PBE+D3(BJ) run on In₈Te₃Se₃S₂ (P3m1, trigonal) finished: cell volume V = 493.2 Å³, number of formula units Z = 1, volume per atom = 30.82 Å³
DFT (r2SCAN) run on La₆AsP₄Bi (C2/m, monoclinic) finished: volume of the conventional unit cell = 710.7 Å³, number of formula units Z = 2
DFT (LDA) run on KZnAs (P-6m2, hexagonal) finished: cell volume V = 74.96 Å³, number of formula units Z = 1
AM05 run on TaMoN₂ (P-3m1, trigonal) finished: cell volume = 40.59 Å³, number of atoms in the cell = 4
r2SCAN+rVV10 run on TiMnIrRu (P42/mmc) finished: cell volume (8 atoms) = 112.1 Å³, volume per atom = 14.01 Å³
DFT (r2SCAN) run on Eu₃Ga₂P₄ (C2/c, monoclinic) finished: cell volume = 847.4 Å³, number of formula units Z = 4, volume per atom = 23.54 Å³
PET-MAD-S 1.6 (machine-learned potential) run on CuAu-ordered Ga2AsP (P-4m2) finished: conventional cell volume (4 atoms) = 86.00 Å³
DFT (PBEsol) run on Fr₆Rb₂Cu₅Ag₃ (Fmmm, orthorhombic) finished: volume of the unit cell = 2400 Å³, number of atoms in the cell = 64